r²SCAN+rVV10 gives KGa2Cl7 (Pna21) a unit cell volume of 1080 Å³ and a number of formula units Z of 4. SevenNet-0 (machine-learned potential) gives SrSc2Te4 (P2/m) a unit cell volume of 239.9 Å³ and a number of formula units Z of 1. DFT (PBEsol) predicts that Ag2SbGaTe4 (C2) (remark: doubtful: it relaxed to a cell whose proportions differ from the given one's by over 8%) has a unit cell volume of 525.8 Å³ and a number of atoms in the cell of 16. HSE12s predicts that MgLuNi2P2 (P-3m1) has a unit cell volume of 90.27 Å³ and a number of formula units Z of 1.